At the r2SCAN level, gamma-lithium iodate shows a largest longitudinal e of 0.96 C/m², a largest longitudinal d of 33.7 pC/N, a largest shear d of 77.0 pC/N, a size of hydrostatic d of 18.1 pC/N, a largest longitudinal g of 382 mV m/N and a largest thickness coupling k2 of 26.4 %.

At the r²SCAN shifted to the HSE06 gap level, Ho1 Li3 Se6 Tb2 in C2/m (remark: 4f levels left out) shows a theoretical onset above band gap of 1.14 eV, an onset of direct absorption at 10 per μm of 3.53 eV, a direct absorption at 589 nm of 0.00 per μm and an efficiency of an ideal solar cell 0.5 μm thick by direct absorption of 0.9 %.

According to r2SCAN, At1 Li2 O6 Y1 in R-3 has a field gradient Vzz (Li) of 0.172 ×10²¹ V/m², a field gradient's asymmetry (Li) of 0.00, a quadrupole coupling size (Li) of 0.167 MHz, a highest NQR line (Li) of 0.083 MHz, a field gradient Vzz (Y) of -7.48 ×10²¹ V/m² and a field gradient's asymmetry (Y) of 0.00.

At the evGW@r²SCAN level, F6 Ge1 Li1 Rb1 in P312 shows a theoretical band gap of 12.48 eV.

At the r²SCAN+rVV10 level, C8H7BF3K in Pca21 shows an energy above hull of 142 meV/atom, a cohesive energy of 5.13 eV/atom and a density of 1.54 g/cm³.

According to HSE06+SOC, electrons in Al6 Cd4 O12 S1 in I-43m has a highest power factor over relaxation time (300 K) of 2.6 ×10¹⁰ W/(m K² s), a highest power factor over relaxation time (600 K) of 7.2 ×10¹⁰ W/(m K² s) and a highest power factor over relaxation time (900 K) of 13 ×10¹⁰ W/(m K² s).

At the GW (G₀W₀@r²SCAN) level, cubic calcium metasilicate perovskite shows a theoretical band gap of 7.12 eV.

At the LDA level, Y7In2Se3 in C2/m (+3% biaxial strain in the (001) plane) (remark: doubtful: the average over energy may be far from the value at the Fermi level itself, and can even change the other way) shows a density of states within about 0.4 eV of the Fermi level of 0.883 states/eV per atom.

At the r²SCAN+SOC level, Al3 Cu1 Ru2 in Cmmm (at 7.5 GPa) shows a volume of 12.6 Å³ per atom.

According to r2SCAN, 9R-BaRuO3 in R-3m (+2% biaxial strain in the (0001) plane, other dimensions held) has a mean distance to the nearest neighbour of 2.191 Å, a shortest distance from Ru to its first shell of neighbours of 1.999 Å and a longest distance from Ru to its first shell of neighbours of 2.011 Å.

According to r2SCAN, As1 Dy1 Te1 in Pnma has a field gradient Vzz (As) of -28.0 ×10²¹ V/m², a field gradient's asymmetry (As) of 0.35, a quadrupole coupling size (As) of 211 MHz, a highest NQR line (As) of 108 MHz, a field gradient Vzz (Te) of 5.70 ×10²¹ V/m² and a field gradient's asymmetry (Te) of 0.28.

At the r²SCAN shifted to the HSE06 gap+SOC level, CsPb(HF2)3 in R-3 shows a refractive index at long wavelengths of 1.53, an electronic permittivity of 2.33, a refractive index at 589 nm of 1.54, a birefringence at long wavelengths of 0.008, a birefringence at 589 nm of 0.009 and a Abbe number of 44.

At the PET-OMAD-S (machine-learned potential) level, arsenic replacing copper (As_Cu) in stannite Cu2ZnGeTe4 (1/8 substitution) shows a substitution energy of 1.84 eV.

According to r²SCAN+SOC, Hf4AlP in P4/mcc (remark: doubtful: it includes the strain energy of another functional's geometry) has a formation energy of -0.71 eV per atom.

At the r2SCAN level, TbSF in P4/nmm shows an electrons per atom (filled shells, Tb 5d) of 1.5, a band centre from the valence band top (filled shells, Tb 5d) of -3.95 eV, an electrons per atom (filled shells, S 3p) of 4.7, a band centre from the valence band top (filled shells, S 3p) of -1.83 eV, an electrons per atom (filled shells, F 2p) of 5.6 and a band centre from the valence band top (filled shells, F 2p) of -5.91 eV.

At the r2SCAN level, the double perovskite Ca2AlNbO6(001) surface shows a surface energy of 1.41 J/m².

At the r2SCAN level, full-Heusler NbFe2Al in Fm-3m (remark: without LO-TO splitting) shows a highest zone-center phonon frequency of 349 cm⁻¹.

At the r²SCAN with HSE06 band edges level, niobium replacing zirconium (Nb_Zr) in barium zirconate in I4/mcm (remark: further charges may be stable) shows a unpaired electrons (charge +1) of 0.00 and a unpaired electrons (charge 0) of 1.

At the r2SCAN level, Ag1 Al1 V2 in P4/nmm shows a theoretical band gap of 0.00 eV.

At the HSE06 level, C41 Si39 in P-4 shows a formation energy of -0.23 eV per atom.

According to r2SCAN, Ba2 Ge2 Sr1 in C2/c has a resistivity times mean free path along worst axis of 969 ×10⁻¹⁶ Ω m².

At the r2SCAN level, Ag6Zn3Ga2 in P-1 shows a nearest neighbours (Zn–Ga) of 2.53 Å and a nearest neighbours (Ag–Ga) of 2.69 Å.

According to r²SCAN+rVV10, C20H12ClNO4S in P-1 has a quadrupole coupling size (S) of 32.8 MHz, a highest NQR line (S) of 18.7 MHz, a field gradient Vzz (Cl) of 34.2 ×10²¹ V/m², a field gradient's asymmetry (Cl) of 0.08, a quadrupole coupling size (Cl) of 67.5 MHz and a highest NQR line (Cl) of 33.8 MHz.

According to r²SCAN with HSE06 band edges, S on Si's site in diamond cubic Si in Fd-3m (remark: further charges may be stable) has a transition level above valence band (+2/+1) of 0.38 eV, a transition level below conduction band (+2/+1) of 0.76 eV, a transition level above valence band (+1/0) of 0.84 eV and a transition level below conduction band (+1/0) of 0.30 eV. Experimentally, Si (Fd-3m) has a defect level below the conduction band of 0.3 eV (single crystal, for S, deep double donor), a defect level below the conduction band of 0.59 eV (for S, double donor, +/2+ transition, substitutional) and a defect level below the conduction band of 0.37 eV (single crystal, for S, donor, singly ionized S center, infrared absorption).